Computed values

[r²SCAN] Ag2O11Ta4 (#167), V(Ta)^{×} center, Ta-rich growth, Wyckoff site 6b at x = 0, y = 0, z = 0: formation energy of the unrelaxed defect = 19.50 eV
[r²SCAN] C3Hf2Zr (#164), V(C)^{×} center, 2d site at (1/3, 2/3, 0.83), C-rich limit: formation energy of the unrelaxed defect = 1.98 eV, total magnetic moment change ΔM = 0.0 Bohr magnetons